DFT results

SrIrSn2 (Cmcm) by r2SCAN meta-GGA -> Sr-4d N(EF) per eV per Sr atom 0.31, Ir-5d N(EF) per eV per Ir atom 0.50, Sn-5s N(EF) per eV per Sn atom 0.073, Sn-5p N(EF) per eV per Sn atom 0.33
LiCa2C3H (P4/mbm) by r2SCAN with spin–orbit coupling -> Sa (undoped, 900 K) 452 μV K⁻¹, Seebeck tensor component Scc at 900 K without doping -362 μV K⁻¹
Nd2Cd6S9 (P31m) by Meep, on r2SCAN with the gap of HSE06 -> wire-grid polarizer extinction ratio at 193 nm 37.0 dB, wire-grid polarizer transmittance at 193 nm 25 %
TiSe3 (P21/m), sheared by +2.4% between the [010] and [100] axes by rVV10 -> frequency of the lowest Γ-point optical mode (negative values denote imaginary frequencies) 39.59 1/cm
Pb2Sn2STe3 (P4mm) by r2SCAN meta-GGA -> median energy of optical excitations 2.108 eV
Ba3MnVO8 (R-3m), random alloy by r2SCAN+U -> average volume per atom 15.7 Å3/atom
LaCeBeN3 (P21/m) by r2SCAN meta-GGA -> avg. Bader charge (La) 1.90 e, avg. Bader charge (Ce) 2.01 e, avg. Bader charge (Be) 1.69 e, avg. Bader charge (N) -1.87 e
La3Ir4Si4 (Immm) by r2SCAN meta-GGA (remark: metallic, and in good metals electrons carry most of the heat) -> bulk-to-shear modulus ratio 2.35, longitudinal wave speed cL 4.76 km s⁻¹, transverse sound velocity 2.48 km s⁻¹, average sound speed v_avg 2.77 km s⁻¹, TD 306 K, κph,min 0.74 W/m·K
RbBaInMoO6 (F-43m), gap: HSE06, wavelength: 248, period: 100, width: 30, height: 150 by r2SCAN with the gap of HSE06, with independent particles -> Re(ñ) of the film at 248 nm 2.83, imaginary refractive index k of the film at 248 nm 1.28
LiCa2Br5 (Cmcm) by r2SCAN+rVV10 -> average volume per atom 32.7 Å3/atom
TiRhGa5 (P4/mmm) by r2SCAN meta-GGA -> ε″ (interband, 3 eV) 17, ε″ (interband, 5 eV) 11
Ti3Si (I4/mmm) by r2SCAN meta-GGA -> unscreened Drude ħω_p 3.63 eV, unscreened plasma energy (minimum over polarisation directions) 3.07 eV, lowest bulk plasmon energy 17.51 eV, solar-weighted absorptance of an optically thick sample 41 %, luminous transmittance of a 10 nm thick film 21 %, hyperbolic spectral bandwidth Δ(ħω) 0.00 eV
W2NCl8 (P-1) by r2SCAN+U+rVV10 -> magnetic moment 0.09 μ_B/atom
weberite-type Pr3NbO7 by r2SCAN meta-GGA (remark: 4f levels left out) -> E_above_hull 0.0 meV atom⁻¹, ρ_calc 6.47 g/cm^3
PtPdCd (C2/m) by r2SCAN meta-GGA -> average distance from the Cd site to its 12 nearest neighbors 2.861 Å
Ag2ZnSiTe4 (I-42m) by HSE06 with spin–orbit coupling -> Sa (undoped, 600 K) -362 μV K⁻¹, Sa (undoped, 900 K) -252 μV K⁻¹, Seebeck tensor component Scc at 600 K without doping -317 μV K⁻¹, Seebeck tensor component Scc at 900 K without doping -178 μV K⁻¹
ZnCdSn4O6 (Pm), under 5 GPa by r2SCAN meta-GGA -> ρ_calc 6.810 g/cm^3, average nearest-neighbor distance 2.074 Å, minimum distance from Zn to its nearest neighbors 1.945 Å, longest Zn bond length in the first coordination shell 2.040 Å, ΔV/V -15.81 %
AgSbAsF12 (P1) by BEEF-vdW -> average DOS within approximately ±0.4 eV of the Fermi level 0.249 states/eV per atom
LiNbO3-type ZnGeO3 (R3c), (11-20) biaxial strain, ε = -0.8% by HSE06 hybrid DFT -> theoretical bandgap 3.75 eV
CuMg2GaSe4 (I-42m) by r2SCAN meta-GGA -> band center ε_4p − E_VBM of occupied Se states -2.92 eV
La6IrSb2 (P-62m) by r2SCAN+rVV10 -> Drude plasma energy ħΩ_p 1.76 eV, Fermi-surface rms average of vF 2.10 ×10⁵ m/s, figure of merit ρ0λ 36.7 ×10⁻¹⁶ Ω m², lowest plasma frequency ωp 1.58 eV, plasma frequency along the direction where it is highest 2.07 eV, resistivity–mean free path product along the best axis 26.3 ×10⁻¹⁶ Ω m²
HfZrPd2 (Amm2) by r2SCAN meta-GGA (remark: metallic, and in good metals electrons carry most of the heat) -> bulk-to-shear modulus ratio 4.10, longitudinal wave speed cL 4.36 km s⁻¹, transverse sound velocity 1.87 km s⁻¹, average sound speed v_avg 2.11 km s⁻¹, TD 237 K, κph,min 0.64 W/m·K
titanite-type CaAlSiO4F, P_Si center by DD-RSH-CAM -> (1+/1−) CTL above the VBM 8.03 eV, (1+/1−) CTL below the CBM 1.59 eV
ZrCo6Ge6 (P6/mmm) by r2SCAN meta-GGA -> unscreened Drude ħω_p 3.48 eV, unscreened plasma energy (minimum over polarisation directions) 2.22 eV, solar-weighted absorptance of an optically thick sample 46 %, luminous transmittance of a 10 nm thick film 28 %, interband ε2 averaged over 800–2500 nm 32